Computed values

According to r2SCAN, Y2AlGe2 (#71) has a total spin moment of 0.00 μB per formula unit.
According to r2SCAN, NaGaF4 (#5) has a total spin moment of 0.00 μB per formula unit.
According to r2SCAN, VRe5B3 (#42) has a total spin moment of 0.00 μB per formula unit.
At the r2SCAN level, MnP-type nickel monosilicide shows a total spin moment of 0.00 μB per formula unit.